DFT results

aluminum niobate (space group Pnc2) | r2SCAN | C11: 404 GPa | C12: 166 GPa | C13: 95.1 GPa | C22: 383 GPa | C23: 164 GPa | C33: 290 GPa
intermetallic LaMgAu₂Zn (space group I4̄m2) | r2SCAN | C11: 95.7 GPa | C12: 74.1 GPa | C13: 70.9 GPa | C33: 118 GPa | C44: 31.1 GPa | C66: 21.2 GPa
barium niobium oxide Ba₂Nb₂O₇ (space group C2/m) | r2SCAN | C44: 25.4 GPa | C55: 29.7 GPa | C66: 18.3 GPa | C15: -10.7 GPa | C25: 19.2 GPa | C35: 5.8 GPa
strontium platinum indium antimonide SrPt₂InSb (space group P2₁/m) | r2SCAN | C46: -7.5 GPa